HSE06+D3 run on Al₄SnSb₂Te (I4̄2m, tetragonal) finished: total spin moment = 0.00 μB/formula unit
r2SCAN meta-GGA run on Li2SiH6 (P42/mnm) finished: total spin moment = 0.00 μB/formula unit
r²SCAN+rVV10 run on SrCaCuGe3 (Fmmm) finished: total spin moment = 0.00 μB/formula unit
r2SCAN meta-GGA run on Zr3Ti2Mn3 (P6/mmm) finished: total spin moment = 0.87 μB/formula unit
r²SCAN+rVV10 run on Ge(OH)₂ (P3̄m1, trigonal) finished: total spin moment = 0.00 μB/formula unit
r2SCAN meta-GGA run on ZnHfN₂ (P3m1, trigonal) finished: total spin moment = 0.00 μB/formula unit
HSE06+D3 run on rock-salt CaSe (Fm-3m) finished: total spin moment = 0.00 μB/formula unit
r2SCAN meta-GGA run on Ir2CrSi (I4/mmm) finished: total spin moment = 0.00 μB/formula unit
DFT (PBEsol) run on pyrophanite (MnTiO3) (R-3) (remark: not the ground state) finished: total spin moment = 5.0 μB/formula unit
DFT (PBE) run on Cs3AuSn4 (Pmmn) finished: total spin moment = 0.00 μB/formula unit
r2SCAN meta-GGA run on Ti₂₁Ge₁₁ (Amm2, orthorhombic) (remark: the magnetic order is undecided) finished: total spin moment = 0.17 μB/formula unit
HSE06 hybrid DFT run on CeSn₇O₁₆ (P2₁/c, monoclinic) finished: total spin moment = 0.00 μB/formula unit
r²SCAN+U run on Mg₅NiO₆ (C2/m, monoclinic) finished: total spin moment = 0.00 μB/formula unit
r2SCAN meta-GGA run on Co2P (Pnma) finished: total spin moment = 0.00 μB/formula unit
HSEsol run on rhombohedral BiFeO3 (R3c) finished: total spin moment = 0.00 μB/formula unit
r2SCAN meta-GGA run on Cu₃OF₅ (P2₁, monoclinic) finished: total spin moment = 2.00 μB/formula unit
r²SCAN+U+rVV10 run on CsNaCoCl₄ (P2₁/m, monoclinic) finished: total spin moment = 0.00 μB/formula unit
r2SCAN meta-GGA run on TiAgZn₄ (P6/mmm, hexagonal) finished: total spin moment = 0.40 μB/formula unit
r²SCAN+D4 run on C₄H₄I₂ (P1̄, triclinic) finished: total spin moment = 0.00 μB/formula unit
r2SCAN meta-GGA run on Ni₃Al₆Si (I4/mmm, tetragonal) finished: total spin moment = 0.00 μB/formula unit
r²SCAN+rVV10 run on BiSb₃ (R3̄m, rhombohedral) finished: total spin moment = 0.00 μB/formula unit
r2SCAN meta-GGA run on Pd₇SnP₂ (I4/mmm, tetragonal) finished: total spin moment = 0.00 μB/formula unit
DFT (PBEsol) run on TiCr₃Al₂ (P4/mmm, tetragonal) (remark: another spin order may be lower) finished: total spin moment = 6.61 μB/formula unit
PBE+U run on Ba₂MnFeO₆ (R3̄m, rhombohedral) finished: total spin moment = 4.0 μB/formula unit
DFT (PBEsol) run on MnSe (P63/mmc) (remark: not the ground state) finished: total spin moment = 3.85 μB/formula unit
DFT (PBE) run on LiPt (Pm3̄m, cubic) finished: total spin moment = 0.00 μB/formula unit
rev-vdW-DF2 run on InAlS₂ (I4/mcm, tetragonal) finished: total spin moment = 0.00 μB/formula unit
r²SCAN+rVV10 run on Ca3SnSe4 (P4/mmm) finished: total spin moment = 0.00 μB/formula unit
r2SCAN meta-GGA run on pyrochlore Y2Hf2O7 (Fd-3m) finished: total spin moment = 0.00 μB/formula unit
PBE+U run on AgFeNbO₄ (P4₁22, tetragonal) finished: total spin moment = 0.00 μB/formula unit
r2SCAN meta-GGA run on Mg₃InN₃ (Pnma, orthorhombic) finished: total spin moment = 0.00 μB/formula unit
r²SCAN+rVV10 run on nickel hydrazinium sulfate (P1̄, triclinic) finished: total spin moment = 0.00 μB/formula unit